Formula	Space group	Method	Result
orthorhombic RaSr₂RhO₅	#71	DFT-PBEsol	unit cell volume 271.0 Å³; number of formula units Z 2
CdI2-type SnSe₂	-	r²SCAN+D3(BJ)	unit cell volume 78.86 Å³; number of formula units Z 1
cubic MgInCl₃	#221	AM05	unit cell volume (Z = 1) 123.2 Å³
trigonal MgZnO₂	#164	PET-MAD-S 1.6 (machine-learned potential)	unit cell volume 114.1 Å³; number of atoms in the cell 12; volume per atom 9.506 Å³
K2ZnZr2F12·6H2O	P21/c	DFT-r2SCAN	unit cell volume 773.5 Å³; number of atoms in the cell 70; volume per atom 11.05 Å³
rhombohedral ZrCu₃NiGa	#160	DFT-HSE06	unit cell volume (hexagonal axes, Z = 3) 245.5 Å³; volume per atom 13.64 Å³
orthorhombic HfTi₈C	#65	DFT-r2SCAN	unit cell volume 332.0 Å³; number of formula units Z 2
BaAl2O4	Ama2	DFT-r2SCAN	unit cell volume (28 atoms) 415.5 Å³; volume per atom 14.84 Å³
rhombohedral GeBi₂S₂Te₂	#160	rev-vdW-DF2	unit cell volume (hexagonal axes) 596.6 Å³; number of atoms in the cell 21
trigonal Sc₃B₅Sb	#164	DFT-r2SCAN	unit cell volume 230.0 Å³; number of formula units Z 2
trigonal Cu₃Ir₄Ge₂	#164	r²SCAN+SOC	unit cell volume (Z = 1) 119.4 Å³; volume per atom 13.27 Å³
monoclinic In₂PbBr₂I₂	#12	SevenNet-l3i5 (machine-learned potential)	unit cell volume (Z = 2) 581.2 Å³